Computed values

hexagonal-diamond germanium (space group P6$_{3}$/mmc, no. 194) by PBE -> conventional cell volume 95.45 Å³, number of atoms in the cell 4, volume per atom 23.86 Å³
L10 HgPt by PBEsol -> conventional cell volume (Z = 1) 34.30 Å³
triclinic GeN$_{8}$Si$_{2}$SnZn$_{4}$ (space group P1, no. 1) by PW91 -> conventional cell volume 187.0 Å³, number of formula units Z 1
BaIrSO (space group P21/m) by MACE-MPA-0 (machine-learned potential) (remark: doubtful: it relaxed to a cell whose proportions differ from the given one's by over 8%) -> conventional cell volume (8 atoms) 166.7 Å³
orthorhombic CrCu$_{5}$Pt$_{6}$ (space group Immm, no. 71) by r2SCAN -> conventional cell volume 326.2 Å³, number of formula units Z 2
CrB-type CoY by r²SCAN+rVV10 -> conventional cell volume 158.7 Å³, number of formula units Z 4
CaCrF6 (space group R-3) by r2SCAN (remark: doubtful) -> conventional cell volume (hexagonal axes, Z = 3) 343.2 Å³
triclinic Fe$_{5}$Mn (space group P1, no. 1) by MACE-MPA-0 (machine-learned potential) -> conventional cell volume 62.38 Å³, number of formula units Z 1